DFT results

compound & space group & system & method & remark & result & observed \\
\hline
Pt3SnSe6 & P3m1 & no spin & r²SCAN+rVV10 & - & ρ_calc 9.07 g/cm3; atomization energy per atom 4.22 eV/atom; DOS(EF) 0.248 per eV per atom & - \\
Mg5Se3Te2 & No. 44 & - & hybrid DFT (HSE06) & - & ρ_calc 3.501 g/cm3; mean nearest-neighbour (NN) spacing 2.620 Å; lattice constant a 4.352 Å; b 21.88 Å; c 6.112 Å; average nearest-neighbor distance at the 4-coordinate Mg site 2.668 Å & - \\
a-Si0.89Ca0.11O1.216N0.45 & - & - & r²SCAN+rVV10 & a learned potential made the glass & density d 2.57 g/cm3 & - \\
Mg3Ag2Zn2P4 & P-3m1 & - & DFT (r2SCAN) & elastically unstable & ρ_calc 4.55 g/cm3 & - \\
Fe6CoRh2 & No. 139 & - & DFT (r2SCAN) & - & ρ_calc 8.91 g/cm3; energy relative to competing phases 10 meV/atom; atomization energy per atom 5.02 eV/atom; DOS(EF) 0.45 per eV per atom & - \\
DyAg3Te3 & No. 148 & - & r²SCAN+rVV10 & - & ρ_calc 7.61 g/cm3; energy relative to competing phases 11 meV/atom & - \\
a-Ge14Te76Se10 & - & - & r²SCAN+rVV10 & a learned potential made the glass & volumetric mass density 5.393 g/cm3; tensile modulus 18.188 GPa; mean coordination number ⟨r⟩ 2.403; average bond length d_avg 2.698 Å; E_form 0.060 eV/atom & - \\
a-In10Ge5S85 & - & - & r²SCAN+rVV10 & a learned potential made the glass & volumetric mass density 2.662 g/cm3; tensile modulus 15.320 GPa; mean coordination number ⟨r⟩ 2.433; average bond length d_avg 2.255 Å; E_form -0.123 eV/atom & - \\
Cr2NiPtN & P4/mmm & - & DFT (r2SCAN) & - & ρ_calc 10.38 g/cm3; mean nearest-neighbour (NN) spacing 2.099 Å; mean Ni–neighbor distance (2 nearest neighbors) 1.896 Å; mean Cr–neighbor distance (2 nearest neighbors) 1.980 Å & - \\
Mo4TcSi3 & No. 140 & - & DFT (r2SCAN) & - & ρ_calc 8.37 g/cm3; energy relative to competing phases 14 meV/atom; atomization energy per atom 5.75 eV/atom; DOS(EF) 0.74 per eV per atom & - \\
MgCd3Zn2Se6 & P3m1 & - & DFT (r2SCAN) & - & ρ_calc 5.074 g/cm3; mean nearest-neighbour (NN) spacing 2.542 Å; lattice constant a 4.194 Å; c 20.76 Å; average nearest-neighbor distance at the 4-coordinate Se site 2.579 Å & - \\
CuTiF6 & No. 139 & - & DFT (r2SCAN) & - & ρ_calc 3.21 g/cm3 & - \\
Zr6RuIn2 & No. 189 & - & DFT (r2SCAN) & - & ρ_calc 7.383 g/cm3; mean nearest-neighbour (NN) spacing 2.877 Å; lattice constant a 8.182 Å; c 3.406 Å; average nearest-neighbor distance at the 6-coordinate Ru site 2.666 Å & - \\
HfTaPd6 & No. 194 & - & DFT (r2SCAN) & - & ρ_calc 13.39 g/cm3; energy relative to competing phases 28 meV/atom; atomization energy per atom 5.52 eV/atom; DOS(EF) 0.30 per eV per atom & - \\
amorphous 78HfO2·22MgO & - & - & r²SCAN+rVV10 & a learned potential made the glass & volumetric mass density 8.588 g/cm3; tensile modulus 156 GPa; average cation coordination number 6.14; average bond length d_avg 2.095 Å; E_form -3.61 eV/atom & - \\
Zr5Mn4Pt & No. 123 & - & DFT (r2SCAN) & - & ρ_calc 7.69 g/cm3 & - \\
Au3GaO4 & No. 65 & - & DFT (r2SCAN) & - & ρ_calc 11.33 g/cm3; energy relative to competing phases 83 meV/atom; atomization energy per atom 3.70 eV/atom & - \\
Zr6VGa2 & No. 189 & - & DFT (r2SCAN) & - & ρ_calc 6.56 g/cm3 & - \\
Na2TcPb & No. 216 & - & DFT (r2SCAN) & - & ρ_calc 6.41 g/cm3; energy relative to competing phases 634 meV/atom; atomization energy per atom 2.36 eV/atom; DOS(EF) 0.05 per eV per atom & - \\
CuInSe2 & No. 10 & - & r²SCAN+rVV10 & - & ρ_calc 5.82 g/cm3; energy relative to competing phases 85 meV/atom; atomization energy per atom 3.50 eV/atom & CuInSe2 (I-42d): cohesive energy 3.239 eV per atom (heat of atomization); CuInSe2 (chalcopyrite, I-42d): density 5.77 g/cm³ \\
Mg4O3(OH)2 & No. 164 & - & r²SCAN+rVV10 & - & ρ_calc 3.18 g/cm3; energy relative to competing phases 13 meV/atom; atomization energy per atom 4.88 eV/atom & - \\
Au2SiS2Se & No. 44 & - & DFT-PBEsol & - & ρ_calc 7.249 g/cm3; mean nearest-neighbour (NN) spacing 2.267 Å; lattice constant a 4.018 Å; b 11.25 Å; c 5.728 Å; average nearest-neighbor distance at the 4-coordinate Au site 2.494 Å & - \\
CaSnO3 & Pnma & - & DFT (r2SCAN) & - & ρ_calc 5.55 g/cm3; energy relative to competing phases -24 meV/atom; atomization energy per atom 5.27 eV/atom & density 5.572 g/cm³ (perovskite type, X-ray cell volume) \\
TaNbW & Fmm2 & - & DFT (r2SCAN) & - & ρ_calc 14.73 g/cm3; energy relative to competing phases 45 meV/atom; atomization energy per atom 7.48 eV/atom; DOS(EF) 0.93 per eV per atom & - \\
VCo9Al2 & No. 123 & - & DFT (r2SCAN) & - & ρ_calc 7.75 g/cm3 & - \\
Ba3Pd6Pb5 & No. 71 & - & DFT-PBEsol & - & ρ_calc 10.18 g/cm3; energy relative to competing phases 23 meV/atom; DOS(EF) 0.60 per eV per atom & - \\
KBiTe2 & No. 166 & - & r²SCAN+rVV10 & - & ρ_calc 5.75 g/cm3; energy relative to competing phases -60 meV/atom; atomization energy per atom 2.85 eV/atom & - \\
CdAlSbTe & Pca21 & - & r²SCAN+rVV10 & - & ρ_calc 5.11 g/cm3; energy relative to competing phases 10 meV/atom; atomization energy per atom 2.96 eV/atom & - \\
Al4CO4 & Cmc21 & - & DFT (r2SCAN) & - & ρ_calc 2.74 g/cm3; energy relative to competing phases -2 meV/atom; atomization energy per atom 6.21 eV/atom & - \\
amorphous 63Ta2O5·24Al2O3·13La2O3 & - & - & r²SCAN+rVV10 & a learned potential made the glass & volumetric mass density 6.719 g/cm3; tensile modulus 93.516 GPa; average cation coordination number 5.589; average bond length d_avg 2.035 Å; E_form -3.166 eV/atom & - \\
Au2HgSnSSe3 & Cm & - & DFT-PBEsol & - & ρ_calc 7.909 g/cm3; lattice constant a 8.461 Å; b 8.391 Å; c 7.166 Å; angle between the a and c axes of the conventional cell 125.8 degrees; average nearest-neighbor distance at the 4-coordinate Au site 2.584 Å & - \\
LaAlGeO5 & No. 15 & - & DFT (r2SCAN) & elastically unstable & ρ_calc 5.52 g/cm3 & - \\